Simulation summary

Within DFT (PBEsol), Y2TiLi6 in P6/mmm (remark: doubtful) is found to have a D(E) averaged from about 0.2 eV below to about 0.2 eV above E_F of 1.018 states/eV per atom and a max. atomic spin moment m_s of 1.809 μB. Within r2SCAN meta-GGA, the (0001) facet of SrIr2O6 in P-31m, No. 162 (half a plane of Sr termination above 3 O) is found to have a change in distance of the outermost Sr atoms from the slab midplane on relaxation of -0.49 Å.